First-principles data

At the r2SCAN+rVV10 shifted to the HSE06 gap level, RbTlPuSe3 (P21/m, No. 11) shows a theoretical excess of the optical onset over the energy gap of 0.10 eV, a direct absorption onset at α = 10 μm⁻¹ of 1.32 eV, an absorption coefficient at 589 nm from direct transitions of 20 per μm and an ideal solar cell efficiency for a 0.5 μm thick absorber with direct absorption only of 25.3 %.

At the r2SCAN+rVV10 level, rhombohedral MoS2(0001) deposited on Cu2HgSiTe4(103) shows a work of separation W_sep of 0.279 J m⁻², a closest atomic contact across the interface of 2.28 Å and an interfacial dipole of -0.0719 eV.

According to r²SCAN, LaCoGe3 (100) (I4mm, No. 107) (no spin) has a surface energy γ of 1.05 J m⁻².

At the r2SCAN+rVV10 level, C3H13CaO11P (P21, No. 4) shows an E_form of -1.30 eV atom⁻¹.

At the r²SCAN level, Ni2Ge (Pnma) shows a bulk modulus of 185 GPa.

At the r2SCAN+rVV10 with HSE06 band edges level, BiOI(001) deposited on MoSe2(0001) shows a ΔE_v (BiOI relative to MoSe2) of -1.50 eV.

According to r²SCAN, Y2Ni3Al5 (Cmc21, No. 36) has a worst-axis ρ_0λ of 77.5 ×10⁻¹⁶ Ω m².

According to r2SCAN+rVV10, the 119Sn Mössbauer resonance in vacancy-ordered double perovskite cesium chlorostannate has a Sn Mössbauer isomer shift with respect to CaSnO3 or SnO2 of 0.67 mm/s and an electric quadrupole splitting at the tin nucleus of 0.00 mm/s.

At the r²SCAN level, BaPd2InGa (P4/nmm) shows a 5p orbital population per In atom (occupied states) of 2.2, a normalized first moment of the occupied In 5p projected density of states about E_F of -2.33 eV, a 4s orbital population per Ga atom (occupied states) of 1.4, a normalized first moment of the occupied Ga 4s projected density of states about E_F of -6.18 eV, a 4p orbital population per Ga atom (occupied states) of 2.1 and a normalized first moment of the occupied Ga 4p projected density of states about E_F of -2.68 eV.

According to HISS, HfZrS2Te2 (Cm) (+1% biaxial strain in the (100) plane) has a theoretical E_g (direct) of 1.097 eV.

According to r²SCAN, Ni8AlB2 (C2/m, No. 12) has a theoretical band gap of 0.00 eV.

At the r2SCAN+U level, CoCO3 (Pnma) (at 300 K) shows a phonon frequency below which 50% of the heat is carried for a grain size of 100 nm of 103 cm^-1 and a phonon frequency below which 90% of the heat is carried for a grain size of 100 nm of 224 cm^-1.

According to r2SCAN+rVV10, La4AsP2Te (P2/m, No. 10) has an intensity reflection coefficient at 450 nm of 32 %, an intensity reflection coefficient at 550 nm of 30 %, an intensity reflection coefficient at 633 nm of 30 % and an intensity reflection coefficient at 650 nm of 30 %.

At the r2SCAN+U level, Y2Mn2O5 (I4/mmm) shows a largest local moment of 4.06 Bohr magnetons, a saturation magnetization of 0.00 T and an E(lowest non-FM order) − E(FM) of -89 meV per magnetic atom.

At the r²SCAN level, PbYCuS3 (Pnma, No. 62) shows an energy above the convex hull of 0.0 meV/atom, a cohesive energy per atom of 4.59 eV atom⁻¹, a volumetric mass density of 5.79 g cm⁻³ and a heat of formation with spin-orbit effects included of -1.262 eV atom⁻¹. In the lab, PbYCuS3 (orthorhombic) shows a density of 5.818 g/cm³ (calculated from lattice parameters, X-ray diffraction).

According to r2SCAN+U, Li2CrF6 (P21/c, No. 14) has a B/G of 1.78, a speed of longitudinal sound waves of 5.55 km s⁻¹, a transverse sound velocity of 3.15 km s⁻¹, an average acoustic velocity of 3.50 km s⁻¹, a θ_D of 481 K and a minimum lattice thermal conductivity κ_min of 1.4 W/m·K.